Computed values

tetragonal AgPO$_{3}$ (space group P4$_{1}$) | PBE | net magnetization 0.0 μB/atom
triclinic Mg$_{5}$TaO$_{3}$N$_{3}$ (space group P1) | r2SCAN | net magnetization 0.0 μB/atom
K6MgBi3 (space group P63/mmc) | PBEsol | net magnetization 0.0 μB/atom
cubic Cs$_{2}$KAgCl$_{6}$ (cesium potassium silver chloride) (space group Fm$\bar{3}$m) | r2SCAN | net magnetization 0.0 μB/atom
orthorhombic Cs$_{6}$PtS$_{2}$ (cesium platinum sulfide) (space group Pnma) | r2SCAN+rVV10 | net magnetization 0.0 μB/atom
bct Si (space group I4/mmm) | r2SCAN | net magnetization 0.0 μB/atom
hexagonal Ca$_{3}$AgAu$_{2}$P$_{3}$ (calcium silver gold phosphide) (space group P6$_{3}$/mmc) | r2SCAN | net magnetization 0.0 μB/atom
inverse spinel Mg$_{2}$SnO$_{4}$ (space group Imma) | HSE06 | net magnetization 0.0 μB/atom